With PET-MAD, harmonic, at constant volume, on a structure that the potential relaxed and DFT didn't, we obtain for GaAlBN3 (P1, #1) a MLIP harmonic C_V(298 K) of 84.6 J/(mol K).

Calculations on WNiCu2 (Pmm2, #25) with a learned potential, harmonic, at constant volume, without any electrons' part, on a structure that the potential relaxed and DFT didn't yield a MLIP harmonic C_V(298 K) of 94.0 J/(mol K).

With PET-OMat, harmonic, at constant volume, on a structure that the potential relaxed and DFT didn't, we obtain for Sc4MoN4 (P4/nmm) a MLIP harmonic C_V(298 K) of 176.4 J/(mol K).

With a learned potential, harmonic, at constant volume, on a structure that the potential relaxed and DFT didn't, we obtain for Na5C8S2 (Imm2, #44) a MLIP harmonic C_V(298 K) of 237 J/(mol K).

With PET-MAD, harmonic, at constant volume, on a structure that the potential relaxed and DFT didn't, we obtain for HfMoO5 (P-1, #2) a MLIP harmonic C_V(298 K) of 130.2 J/(mol K).

With PET-MAD, harmonic, at constant volume, on a structure that the potential relaxed and DFT didn't, we obtain for CuPtS2 (P-4m2, #115) a MLIP harmonic C_V(298 K) of 88.4 J/(mol K).

Calculations on BaCuFeO3 (P4/nmm, #129) with PET-OMat, harmonic, at constant volume, on a structure that the potential relaxed and DFT didn't yield a MLIP harmonic C_V(298 K) of 126.6 J/(mol K).

Calculations on PrEuTiO4 (Cc, #9) with PET-OMat, harmonic, at constant volume, on a structure that the potential relaxed and DFT didn't yield a MLIP harmonic C_V(298 K) of 148.4 J/(mol K).

Calculations on GdZn3N16H32SeCl7 (Pm, #6) with a learned potential, harmonic, at constant volume, without any electrons' part, on a structure that the potential relaxed and DFT didn't yield a MLIP harmonic C_V(298 K) of 678 J/(mol K).

With PET-OMat, harmonic, at constant volume, on a structure that the potential relaxed and DFT didn't, we obtain for CoZn2In (P-42_1m, #113) a MLIP harmonic C_V(298 K) of 95.2 J/(mol K).

With PET-MAD, harmonic, at constant volume, on a structure that the potential relaxed and DFT didn't, we obtain for SnMo3SiN5 (P-1) a MLIP harmonic C_V(298 K) of 178 J/(mol K).

With PET-OMat, harmonic, at constant volume, on a structure that the potential relaxed and DFT didn't, we obtain for Bi2CrSbS6 (P2_1/m, #11) a MLIP harmonic C_V(298 K) of 233 J/(mol K).

Calculations on SrAu4S3 (R-3c, #167) with PET-MAD, harmonic, at constant volume, on a structure that the potential relaxed and DFT didn't yield a MLIP harmonic C_V(298 K) of 186.4 J/(mol K).

With PET-MAD, harmonic, at constant volume, on a structure that the potential relaxed and DFT didn't, we obtain for Ir3Pt2P2 (R-3m, #166) a MLIP harmonic C_V(298 K) of 159.6 J/(mol K).

Calculations on Na3BiO4 (P2/c, #13) with a learned potential, harmonic, at constant volume, without any electrons' part, on a structure that the potential relaxed and DFT didn't yield a MLIP harmonic C_V(298 K) of 165.6 J/(mol K).

With a learned potential, harmonic, at constant volume, without any electrons' part, on a structure that the potential relaxed and DFT didn't, we obtain for Y3BiSe2 (P-3m1, #164) a MLIP harmonic C_V(298 K) of 144.0 J/(mol K).

Calculations on Sn2MoO4 (P42/m) with PET-MAD, harmonic, at constant volume, on a structure that the potential relaxed and DFT didn't yield a MLIP harmonic C_V(298 K) of 141.4 J/(mol K).

With a learned potential, harmonic, at constant volume, without any electrons' part, on a structure that the potential relaxed and DFT didn't, we obtain for In3GaO6 (R-3, #148) a MLIP harmonic C_V(298 K) of 192 J/(mol K).

Calculations on CoGaSe3 (Cmc21) with PET-MAD, harmonic, at constant volume, on a structure that the potential relaxed and DFT didn't yield a MLIP harmonic C_V(298 K) of 116.0 J/(mol K).

With a learned potential, harmonic, at constant volume, on a structure that the potential relaxed and DFT didn't, we obtain for barium magnesium tungstate (Ba2MgWO6) (Fm-3m, #225) a MLIP harmonic C_V(298 K) of 197 J/(mol K).

With PET-OMat, harmonic, at constant volume, on a structure that the potential relaxed and DFT didn't, we obtain for Al2TiTe5 (C2/m) a MLIP harmonic C_V(298 K) of 188.8 J/(mol K).

With PET-OMat, harmonic, at constant volume, on a structure that the potential relaxed and DFT didn't, we obtain for Sr3Mo2Al3 (Cmcm, #63) a MLIP harmonic C_V(298 K) of 187.2 J/(mol K).

With PET-MAD, harmonic, at constant volume, on a structure that the potential relaxed and DFT didn't, we obtain for Sr3NiO4 (Immm, #71) a MLIP harmonic C_V(298 K) of 169.6 J/(mol K).

Calculations on LiGdTi2O6 (Cmc21) with a learned potential, harmonic, at constant volume, without any electrons' part, on a structure that the potential relaxed and DFT didn't yield a MLIP harmonic C_V(298 K) of 189 J/(mol K).

Calculations on Ag5PO4 (P-1, #2) with PET-MAD, harmonic, at constant volume, on a structure that the potential relaxed and DFT didn't yield a MLIP harmonic C_V(298 K) of 203 J/(mol K).

With a learned potential, harmonic, at constant volume, without any electrons' part, on a structure that the potential relaxed and DFT didn't, we obtain for Mg28CdZn2SnO32 (I4/mmm, #139) a MLIP harmonic C_V(298 K) of 1216 J/(mol K).

Calculations on Zr2TiO6 (Pbcn, #60) with PET-MAD, harmonic, at constant volume, on a structure that the potential relaxed and DFT didn't yield a MLIP harmonic C_V(298 K) of 168.3 J/(mol K).

With PET-MAD, harmonic, at constant volume, on a structure that the potential relaxed and DFT didn't, we obtain for LaHfSbO6 (P2_1/c, #14) a MLIP harmonic C_V(298 K) of 174.6 J/(mol K).

With a learned potential, harmonic, at constant volume, without any electrons' part, on a structure that the potential relaxed and DFT didn't, we obtain for NiMn4O5 (R-3m) (element: O) a MLIP harmonic C_V(298 K) of 209 J/(mol K).

Calculations on LiSiB (F-43m, #216) with a learned potential, harmonic, at constant volume, without any electrons' part, on a structure that the potential relaxed and DFT didn't yield a MLIP harmonic C_V(298 K) of 48.3 J/(mol K).

With a learned potential, harmonic, at constant volume, without any electrons' part, on a structure that the potential relaxed and DFT didn't, we obtain for LaGdCuTiO6 (P2_1, #4) a MLIP harmonic C_V(298 K) of 199 J/(mol K).

With PET-OMat, harmonic, at constant volume, on a structure that the potential relaxed and DFT didn't, we obtain for SrNb (P-3m1, #164) a MLIP harmonic C_V(298 K) of 48.6 J/(mol K).